Q: What does DFT-HSE06 give for Ga2S4Sb [I4/m]?
A: The calculated energy band gap is 1.78 eV.